Simulation summary

crystal; space group; theory; remark; result
SrY3Mg4; P4/mmm; r2SCAN meta-GGA; -; net moment 0.28 μB/formula unit
WFe2Ni; I4/mmm; OFR2; another spin order may be lower; net moment per formula unit 3.01 μB
TaVCo2; P4/mmm; DFT (PBE); -; total magnetic moment 0.79 μB/formula unit
RbMgCrCl6; P312; HSE06 hybrid DFT; -; magnetic moment per formula unit 3.00 μB
Sc2Co3Si; P6_3/mmc; r2SCAN meta-GGA; -; total magnetic moment 0.00 μB per formula unit
MgC; P4_2/mnm; r²SCAN+rVV10; -; total spin moment 0.00 μB/formula unit
LiSr2RuO6; I4/m; WC; -; total magnetic moment 0.00 μB per formula unit
LiTl5Ag4S10; C2/m; r²SCAN+rVV10; -; magnetic moment per formula unit 0.00 μB